Computed values

Formula; Symmetry; System; Functional; Remark; Calculated VBM–CBM gap [eV]; observed
tetragonal Ga3Zn; P42/mnm; -; r2SCAN meta-GGA; -; 0.0; -
tetragonal Sn5SSe3Te; I4mm; +2% axial strain in the [001] direction; HSE03; -; 0.2; -
triclinic C16H15N3O2S; P-1; -; HSE06 hybrid DFT; -; 2.9; -
cubic NiK2H6; Fm-3m; -; HSE06 hybrid DFT; -; 4.6; -
monoclinic C11H6N2O; P21/c; -; HSE06 hybrid DFT; -; 3.8; -
triclinic C10H24ClGaN2O2; P-1; -; r²SCAN+rVV10; -; 5.2; -
Mo2VSi6; C222; on the lattice of Ti2VSi6; HSE06 hybrid DFT; -; 0.0; -
Pb2As3O6Cl; Pnma; -; HSE06 hybrid DFT; -; 4.6; -
orthorhombic Mg3Li2F8; Cmce; -; HSE06 hybrid DFT; -; 9.3; -
monoclinic CrSr2NaF8; P21/c; -; r²SCAN+U; -; 4.2; -
monoclinic CeSb3S6; P21/m; -; HSE06 hybrid DFT; -; 1.6; -
Ag3PO4; C2/c; -; GW (G0W0 from r²SCAN); -; 2.1; -
orthorhombic PdCa2O3; Immm; -; HSE06 hybrid DFT; -; 2.0; -
cadmium metagermanate perovskite; Pnma; -; HSE06 hybrid DFT; -; 2.9; -
GdxY1−xVO3 (x = 0.25); Pnma; random substitutional alloy; HSE06 hybrid DFT; -; 2.4; -
orthorhombic ScMnCsS3; Cmcm; -; HSE06 hybrid DFT; -; 2.8; -
orthorhombic ordered CdS0.6Te0.4; Imm2; -; HSE06 hybrid DFT; -; 1.1; CdS0.6Te0.4 (alloy): optical gap 1.54 eV (film, direct allowed transition, Tauc plot)
monoclinic Pb3Ge2HgTe6; C2/m; -; HSEsol; -; 0.0; -
hexagonal Ti4SiN2S; P-6m2; -; HSE06 hybrid DFT; -; 0.0; -
monoclinic NH4FePO4·H2O; Pc; -; HSE06 hybrid DFT; -; 4.1; -
tetragonal Cu3NaRb4F12; I4/mmm; -; r2SCAN meta-GGA; -; 0.4; -
Rb2AuTlF6; Fm-3m; on the lattice of Rb2AgTlF6; HSE06 hybrid DFT; doubtful; 0.3; -
Mg2In2IBr3Cl2; Fmmm; -; BEEF-vdW; -; 2.6; -
rhombohedral Sr3As2O6; R-3; -; HSE06 hybrid DFT; -; 4.7; -
orthorhombic NiCo3Lu2Si4; I212121; -; HSE06 hybrid DFT; -; 0.0; -
Li2V(AsO4)(CO3); P21/m; -; HSE06 hybrid DFT; -; 3.2; -
rhombohedral CuTl3F6; R-3m; -; HSE06 hybrid DFT; -; 1.8; -
tetragonal GaNiSe2; P-4m2; under 1.5 GPa pressure; r2SCAN meta-GGA; -; 0.0; -
LaYRhPd; F-43m; -; r2SCAN meta-GGA; -; 0.0; -
tetragonal SnPd5Se2; I4/mmm; -; HSE06 hybrid DFT; -; 0.0; -
monoclinic C4H3N5; P21/c; -; HSE06 hybrid DFT; -; 4.5; -
rhombohedral Zn8SO15; R3; -; DD-r²SCANH with spin-orbit coupling; -; 4.9; -